Simulation summary

HSE06 gives electrons in HoOF [R-3m] a thermopower at 300 K for a doping level of 1e+18 cm⁻³ of -660 μV K⁻¹, a thermopower at 300 K for a doping level of 1e+19 cm⁻³ of -462 μV K⁻¹, a thermopower at 300 K for a doping level of 1e+20 cm⁻³ of -264 μV K⁻¹ and a thermopower at 300 K for a doping level of 1e+21 cm⁻³ of -78 μV K⁻¹. PBEsol + spin-orbit coupling predicts that PtTe [R-3m] has a free-carrier plasma frequency of 5.9 eV, a Fermi velocity vF (rms) of 0.79 ×10⁶ m/s, a density of states at the Fermi level for both spins of 0.47 per eV per atom, a λ of 0.46, a transport e-ph coupling strength (λtr) of 0.43 and an energy below which phonons contribute 50% of the transport coupling constant λtr of 9.1 meV. r2SCAN predicts that tetragonal Fe4MoV5 [P4/mmm] has an occupation n_3d per V atom of 3.9, an EF-referenced center of mass of the occupied V 3d partial DOS of -2.21 eV, an occupation n_4d per Mo atom of 5.4, an EF-referenced center of mass of the occupied Mo 4d partial DOS of -2.49 eV, an occupation n_3d per Fe atom of 6.7 and an EF-referenced center of mass of the occupied Fe 3d partial DOS of -3.07 eV. HSE06 predicts that tetragonal KDA has a calculated direct gap Eg^dir of 6.39 eV and a calculated band-gap energy (incl. SOC) of 6.35 eV. r2SCAN predicts that a (012)-oriented orthorhombic ordered CrAs0.5P0.5 surface [Pmmn] has a work function of 4.52 eV. PBE0 predicts that Li on Zn's site next to Sn on Ga's site in InGaZnO4 [P2/m] (an ordered alloy) has a trap level Et − Ev (2+/+) of 0.40 eV and a trap level Et − Ev (+/0) of 0.58 eV. r2SCAN+rVV10 predicts that CsCuCl3 [C2/m] has a magnetization M of 0.20 μ_B/atom. r2SCAN+rVV10 predicts that a (010)-oriented orthorhombic AlSe3Y surface [Ama2] has a surface IP of 6.70 eV. HSE06 predicts that orthorhombic La3O6V [Cmc21] has a calculated E_gap of 2.63 eV. r2SCAN+rVV10 gives rhombohedral Ce3Rb4SbSe8 [R-3m] a ΔHf of -1.70 eV/atom. r2SCAN gives trigonal Cd2F9SrTl3 [P-3m1] a calculated Eg^dir (with SOC) of 4.43 eV. HSE06 gives triclinic C13H8N2O5 [P-1] a calculated E_gap of 3.77 eV. r2SCAN predicts that tetragonal B25Mg2 [P-4n2] (remark: without LO-TO splitting) has a maximum zone-center phonon frequency (no LO-TO splitting) of 1111 cm^-1. HSE06 gives monoclinic Ca3CoO6Zn [C2/c] a max abs(m) in Co atomic spheres of 0.99 μB. r2SCAN+rVV10 shifted to the HSE06 gap gives orthorhombic GaITe [Pmn21] a calculated absorption onset relative to the band gap of 0.31 eV, a direct-transition absorption onset at α = 10 × 10⁴ cm⁻¹ of 2.95 eV, a linear absorption coefficient (direct transitions, 589 nm) of 0.00 per μm and a photovoltaic efficiency limit of a 0.5 μm film from direct optical transitions of 9.5 %. LDA gives Pb at the Lu position in rhombohedral C2LiLuO6 [R-3] (on 1 of 4 sublattice sites) (remark: doubtful: it includes the strain energy of another functional's geometry) an energy of substitution of 7.12 eV. r2SCAN predicts that Mg3Ni4Ga [I4/mmm] has a spectral width of the hyperbolic regime of 0.00 eV and an interband ε2 averaged over 800–2500 nm of 23. PBEsol predicts that tetragonal AsCsZn [P4/nmm] has a V/N of 27.7 Å³ per atom. r2SCANh predicts that hexagonal platinum(IV) sulfide [P63mc] (under biaxial strain of +1.6% in the (0001) plane, other dimensions fixed) has a calculated Eg (direct) of 1.764 eV. r2SCAN+rVV10 gives Ba6AsP2N [P21/c] a principal EFG component Vzz at the As site of 6.37 ×10²¹ V/m², an EFG asymmetry parameter η at the As site of 0.19, an abs(CQ) for As of 47.9 MHz, a highest-frequency As NQR line of 24.1 MHz, a principal EFG component Vzz at the P site of -1.87 ×10²¹ V/m² and an EFG asymmetry parameter η at the P site of 0.43. r2SCAN+rVV10 with HSE06 band edges gives Sn on Ba's site in Ba5SnTe6 [C2/m] (site 4g at 0 0.33 0) (remark: further charges may be stable) a number of unpaired electrons (q = +1) of 1 and a number of unpaired electrons (q = 0) of 0.00. r2SCAN0 gives chalcopyrite-type zinc silicon phosphide a calculated E_gap of 2.78 eV. Experimentally, ZnSiP2 (I-42d) has a band gap of 2.1 eV (chalcopyrite). AFQMC, under hydrostatic pressure predicts that halite (table salt) (r²SCAN-relaxed geometry) (remark: in a supercell of 8 atoms, carried to the infinite crystal by the RPA) has a K0 of 29 GPa. In experiments on NaCl (Fm-3m), the bulk modulus is 24 GPa (rock salt). r2SCAN gives triclinic Ag2CdGa2S8Zn3 [P1] an elastic modulus c44 of 24.8 GPa, an elastic modulus c55 of 22.9 GPa, an elastic modulus c66 of 20.9 GPa, an elastic modulus c14 of 0.0 GPa, an elastic modulus c15 of 0.2 GPa and an elastic modulus c16 of 0.9 GPa. r2SCAN+rVV10 predicts that triclinic C18H14N2O4S [P-1] has a c-axis hole effective mass of 2.8 m0 and a mh* (13° from a) of 29 m0. r2SCAN gives tetragonal Ba2NSbZn [P4/mmm] (remark: without LO-TO splitting) a maximum zone-center phonon frequency (no LO-TO splitting) of 284 cm^-1. r2SCAN gives hexagonal AlB8Nb2Ti [P6/mmm] a ρλ figure of merit along the worst transport axis of 14.8 ×10⁻¹⁶ Ω m². r2SCAN predicts that cubic Pt6YZr [Fm-3m] has a K0 of 214 GPa. r2SCAN gives a (001)-oriented monoclinic hafnia surface (terminated by O over O and Hf) a surface energy γ of 1.77 J/m². r2SCAN predicts that tetragonal CuFeIn2Ir2Ti2 [P-4m2] has a Fermi-level density of states g(EF) in the presence of SOC of 0.55 per eV per atom. r2SCAN predicts that cubic B6GaRh12 [Im-3] has an average QTAIM charge of Rh of -0.12 e, an average QTAIM charge of Ga of 0.52 e and an average QTAIM charge of B of 0.16 e. PET-OMat-S (machine-learned potential) predicts that half-Heusler CoMnTe (uniaxial strain ε = -1.5% along [111]) (remark: without LO-TO splitting) has a maximum zone-center phonon frequency (no LO-TO splitting) of 238 cm^-1.